Calculated properties

rhombohedral Bi2AsS(11-20) surface (space group R-3m), film 8.0 angstroms in thickness; PBEsol (remark: doubtful); electron work function 4.15 eV
cubic Ti3AuN(111) surface (space group Pm-3m); r2SCAN; electron work function 4.63 eV